Simulation summary

r2SCAN+rVV10 predicts that C14H13N5OZn [P-1] has a quadrupole coupling size (O) of 8.36 MHz and a highest NQR line (O) of 2.23 MHz.

HSE06 with spin–orbit coupling gives Sr2GaGeN [P21/m] a undoped conductivity over relaxation time (best conducting, 300 K) of 0.00055 ×10¹⁸ per Ω m s, a undoped conductivity over relaxation time (best conducting, 600 K) of 0.19 ×10¹⁸ per Ω m s, a undoped conductivity over relaxation time (best conducting, 900 K) of 1.7 ×10¹⁸ per Ω m s, a undoped conductivity over relaxation time (second, 300 K) of 0.00011 ×10¹⁸ per Ω m s, a undoped conductivity over relaxation time (second, 600 K) of 0.036 ×10¹⁸ per Ω m s and a undoped conductivity over relaxation time (second, 900 K) of 0.30 ×10¹⁸ per Ω m s.

r2SCAN+rVV10 predicts that a cubic TiN(100)/cubic CoCr$_2$O$_4$(100) stack has a shortest distance across of 1.83 Å and an interface dipole of -3.03 eV.

r2SCAN+rVV10 with HSE06 band edges gives a BN/MgAl$_2$Se$_4$ heterobilayer (remark: this method failed a lab check: barrier for holes) a hole barrier from the lower sheet into the upper of 1.37 eV.

r2SCAN with spin–orbit coupling predicts that Bi$_4$CaMg$_5$ [#164] (remark: The undoped crystal's own electrons and holes change the coefficient by 10 μV/K or more up to 10¹⁹ per cm³ at 300 K, up to 10²⁰ at 600 K and up to 10²⁰ at 900 K, and the second set's often at heavier doping and lower temperature too. Those values, of which some even have their sign reversed, hang on the gap, and on giving electrons and holes the same relaxation time. r2SCAN usually makes a gap too narrow. HSE06 gives these bands no gap) has a undoped Seebeck coefficient with scattering by density of states (300 K) of 46 μV/K.

r2SCAN meta-GGA gives Nb$_3$S$_6$Sc [#182] an energy above hull of 0.0 meV/atom, a cohesive energy of 5.71 eV/atom and a density of 4.52 g/cm³.

r2SCAN+rVV10 predicts that ordered K$_{1.5}$Na$_{0.5}$S [#72] has a field gradient Vzz (Na) of -0.163 ×10²¹ V/m², a field gradient's asymmetry (Na) of 0.40, a quadrupole coupling size (Na) of 0.411 MHz, a highest NQR line (Na) of 0.211 MHz, a field gradient Vzz (S) of 1.47 ×10²¹ V/m² and a field gradient's asymmetry (S) of 0.96.

r2SCAN+rVV10 with HSE06 band edges gives the In$_{Bi}$ defect in BiIn$_3$Te$_6$ [#11] (remark: further charges may be stable) a unpaired electrons (charge -1) of 1 and a unpaired electrons (charge -2) of 0.00.

r2SCAN meta-GGA gives In$_2$Mg$_3$Sn$_6$ [#2] an electrons per atom (filled shells, Sn 5p) of 2.7 and a band centre from the Fermi level (filled shells, Sn 5p) of -3.10 eV.

r2SCAN meta-GGA gives HfZr2Pd4Sb4 [Pm] a field gradient Vzz (Hf) of 11.7 ×10²¹ V/m², a field gradient's asymmetry (Hf) of 1, a quadrupole coupling size (Hf) of 951 MHz and a highest NQR line (Hf) of 182 MHz.

r2SCAN+rVV10 gives a cubic LaTe(100)/cubic GeTe(100) stack a shortest distance across of 3.12 Å and an interface dipole of -1.27 eV.

r2SCAN with spin–orbit coupling predicts that conduction electrons in hexagonal perovskite H$_3$MgRb has a Seebeck coefficient at 300 K (doping 1e+18 per cm³) of -376 μV/K, a Seebeck coefficient at 300 K (doping 1e+19 per cm³) of -189 μV/K and a Seebeck coefficient at 300 K (doping 1e+20 per cm³) of -58 μV/K.

HSE06+BSE gives InAl4N5 [R-3m] (at 12 GPa) a binding energy of the lowest direct exciton of 0.335 eV and a refractive index at 589 nm with excitons of 2.352.

r2SCAN meta-GGA predicts that BaO$_5$Se$_2$ [#14] has a mean on site force constant (Ba) of 78 N/m, a mean on site force constant (Se) of 534 N/m and a mean on site force constant (O) of 215 N/m.

r2SCAN with HSE06 band edges predicts that crystalline Zr on amorphous ZrO2 with 4.5 O/nm² between them (remark: a learned potential made the glass; doubtful) has a hole barrier of 4.287 eV.

r2SCAN meta-GGA predicts that the (110) surface plane of sigma-phase AlNb$_2$ (top layer a half layer of Al, then Nb and, on the other side, top layer a half layer of Al, then Nb$_6$Al$_2$) has a mean surface energy of 2.29 J/m² and a mean tensile surface stress averaged over directions of 1.7 N/m.